First-principles data

Q: What does r²SCAN+rVV10 give for amorphous zirconium aluminum hafnium yttrium oxynitride (Al/(Zr+Al+Hf+Y) = 0.31, Hf/(Zr+Al+Hf+Y) = 0.11, Y/(Zr+Al+Hf+Y) = 0.11, N/(N+O) = 0.12) (remark: a learned potential made the glass)?
A: The vibrational entropy at 300 K is 2.12 k_B per atom and the zero-point energy is 73.8 meV/atom.